Calculated properties

With DFT (r2SCAN), we obtain for hexagonal GdNiP in P6_3/mmc an avg. Im ε_inter for λ from 800 to 2500 nm of 15.